Within r²SCAN+U, beta-manganese tetraborate is found to have a ΔHf of -2.6 eV atom⁻¹.
Bi2PoTeSe (R-3m, No. 166) was studied in r²SCAN+rVV10, where its bulk modulus B equals 32 GPa.
C26H32N2NiO2S4 (P-1, No. 2) was studied in HSE06, where its computed bandgap energy equals 3.3 eV.
Ta5Rh (P4/mmm, No. 123) was studied in r²SCAN, where its shear elastic modulus equals 65.1 GPa, its Young's modulus of elasticity equals 178 GPa, its Poisson's ratio σ equals 0.37, its mass density equals 16.2 g/cm3, its modulus of hydrostatic compression equals 221 GPa and its universal anisotropic index equals 0.52.
Within BEEF-vdW, CeRh3 (Pm-3m, No. 221) is found to have a ΔHf of -0.6 eV atom⁻¹.
K3Ag3As2 (R-3m) was studied in r²SCAN and r²SCAN+rVV10, where its highest polar LO phonon frequency equals 252 cm-1.
Hg0.625Mg0.375Se/ZnTe on GaSb(110) was studied in HSE06+SOC, where its conduction band offset ΔEc (positive if lower in the first layer) equals 1.646 eV, its valence band offset ΔEv (positive if lower in the second layer) equals -0.607 eV, its computed energy gap of the first layer equals 0.914 eV and its computed energy gap of the second layer equals 1.953 eV.
Within r²SCAN, MgHfO3 (magnesium hafnate) (Cmcm, No. 63) is found to have a mh* along b of 1.2 m_0, a c-axis hole mass mh,c of 1.3 m_0 and an effective mass of holes in the a direction of 1.4 m_0.